DFT results

Within DFT-PBE, AlInN2 [R-3m] is found to have a unit cell volume (hexagonal axes, 12 atoms) of 129.6 Å³.
TaW₂Co₂NiB₃ [#38] was studied in DFT-r2SCAN, where its unit cell volume equals 187.6 Å³ and its number of formula units Z equals 2.